{"compound": "monoclinic GaFe2N", "space_group": "P2_1, #4", "method": "DFT (PBEsol)", "remark": "another spin order may be lower", "total magnetization per formula unit [μ_B]": 1.88}
{"compound": "orthorhombic TlRu2Ce2", "space_group": "Cmmm, #65", "method": "r2SCAN meta-GGA", "total magnetization per formula unit [μ_B]": 0.00}
{"compound": "cubic Rh2MnSe4", "space_group": "Fd-3m, #227", "method": "r2SCAN+rVV10", "total magnetization per formula unit [μ_B]": 0.00}
{"compound": "PuCl3", "space_group": "P63/m", "method": "r2SCAN meta-GGA", "total magnetization per formula unit [μ_B]": 5.0}